First-principles data

Compound, Symmetry, Case, Theory, Remark, Result
K3NpF6, "P2_1/c, no. 14", -, r2SCAN+U, -, magnetization M 0.4 μB per atom
Mn2CoIrPt4, P4/mmm, 2 + 2 superlattice, r2SCAN meta-GGA, not the ground state; doubtful, orbital contribution to the magnetic moment of the most magnetic element 0.037 Bohr magnetons